Calculated properties

compound & functional & result \\
\hline
I4/mmm TiAl$_3$ (001) on a R$\bar{3}$m Bi$_2$Te$_3$ (0001) substrate & r²SCAN+rVV10 & shortest distance across 2.70 Å \\
Pm$\bar{3}$m YMg (110) on a R3c LiNbO$_3$ (11$\bar{2}$0) substrate & r²SCAN+rVV10 & shortest distance across 2.02 Å; interface dipole -0.77 eV \\
Fm$\bar{3}$m TaN (100) on a Pnma CaZrO$_3$ (100) substrate & r²SCAN+rVV10 & shortest distance across 2.03 Å; interface dipole 0.216 eV \\
Pm$\bar{3}$m LuPd (111) on a P6$_3$/mmc K$_3$As (0001) substrate & r²SCAN+rVV10 & shortest distance across 2.86 Å; interface dipole 1.88 eV \\
Pm$\bar{3}$m YMg (100) on an Ia$\bar{3}$d Y$_3$Al$_5$O$_{12}$ (100) substrate & r²SCAN+rVV10 & shortest distance across 2.12 Å; interface dipole 0.47 eV \\
P4$_1$2$_1$2 SiO$_2$ (001) on a F$\bar{4}$3m ZnS (100) substrate & r²SCAN+rVV10 & shortest distance across 1.85 Å \\
P63/mmc WB2(0001) on P21/c Ca3WO6(010) & r²SCAN+rVV10 & shortest distance across 1.91 Å; interface dipole 1.69 eV \\
P63/mmc Tc(0001) on Pnma NdBO3(011) & r²SCAN+rVV10 & shortest distance across 2.37 Å; interface dipole 1.97 eV \\
P$\bar{3}$m1 PtSe$_2$ (0001) on a Fm$\bar{3}$m NaH (100) substrate & r²SCAN+rVV10 & shortest distance across 3.02 Å; interface dipole 0.775 eV \\
P-3m1 PtSe2(0001) on P63/mmc LiNbO2(0001) & r²SCAN+rVV10 & shortest distance across 2.56 Å; interface dipole 3.35 eV \\
Fm-3m NbN(100) on F-43m SiGe(110) & r²SCAN+rVV10 & shortest distance across 2.62 Å; interface dipole -2.08 eV \\
P63/mmc AuSn(10-10) on Cmcm BaPdS2(110) & r²SCAN+rVV10 & shortest distance across 2.80 Å; interface dipole 1.24 eV \\
Pm$\bar{3}$m MgAg (100) on a Cmce Ta$_3$I$_7$ (001) substrate & r²SCAN+rVV10 & shortest distance across 2.83 Å; interface dipole -1.39 eV \\
I$\bar{4}$2d SiO$_2$ (100) on a Pnma Sr$_3$GeO (100) substrate & r²SCAN+rVV10 & shortest distance across 2.35 Å \\
Cmc2$_1$ Si$_2$N$_2$O (100) on a R$\bar{3}$ CaSnO$_3$ (0001) substrate & r²SCAN+rVV10 & shortest distance across 2.30 Å \\
Pm$\bar{3}$n Nb$_3$Sn (111) on a Fm$\bar{3}$m CeO$_2$ (111) substrate & r²SCAN+rVV10 & shortest distance across 1.97 Å; interface dipole -0.69 eV \\
I4/mmm VNi$_3$ (001) on a Pn$\bar{3}$m SiC$_2$N$_4$ (100) substrate & r²SCAN+rVV10 & shortest distance across 1.97 Å; interface dipole -1.08 eV \\
Pnma Sb2S3(100) on Fd-3m Si(100) & r²SCAN+rVV10 & shortest distance across 2.28 Å; interface dipole -0.0497 eV \\
Im$\bar{3}$m Cs (100) on a Fm$\bar{3}$m CaS (100) substrate & r²SCAN+rVV10 & shortest distance across 3.65 Å; interface dipole -0.179 eV \\
P63/mmc Re(0001) on Pbca PdS2(001) & r²SCAN+rVV10 & shortest distance across 2.32 Å; interface dipole 0.06 eV \\
P6$_3$/mmc Co (0001) on a R$\bar{3}$c Ga$_2$O$_3$ (0001) substrate & r²SCAN+rVV10 & shortest distance across 2.50 Å; interface dipole 0.0282 eV \\
Fm-3m Co2FeAl(111) on Fddd RuAl2(001) & r²SCAN+rVV10 & shortest distance across 2.23 Å; interface dipole -0.52 eV \\
I4/mmm TiGa$_3$ (001) on a Cmc2$_1$ K$_2$Se$_3$ (010) substrate & r²SCAN+rVV10 & shortest distance across 2.41 Å; interface dipole 0.24 eV \\
Pnma NiSi(001) on P42/mnm CoF2(110) & r²SCAN+rVV10 & shortest distance across 1.70 Å; interface dipole -0.62 eV \\